Computed values

- layered LiTiS2 [P-3m1]: LDA unit-cell volume 58.92 Å³, number of atoms in the cell 4, volume per atom 14.73 Å³
- WSi3C4 [P3m1]: r²SCAN unit-cell volume 175.3 Å³, number of atoms in the cell 16, volume per atom 10.96 Å³
- VSi2 [Fm-3m]: mBEEF unit-cell volume (Z = 4) 184.4 Å³
- AlTi15O32 [P-4m2]: r2SCAN+U unit-cell volume 546.2 Å³, number of formula units Z 1
- MgCu4In [F-43m]: r²SCAN unit-cell volume (24 atoms) 340.7 Å³
- DyIr3B2 [P6/mmm]: PBE unit-cell volume (6 atoms) 81.24 Å³
- spinel Er2MgSe4: r2SCAN+rVV10 unit-cell volume (56 atoms) 1515 Å³
- SrB2S4 [R-3]: r²SCAN unit-cell volume (hexagonal axes, 63 atoms) 1423 Å³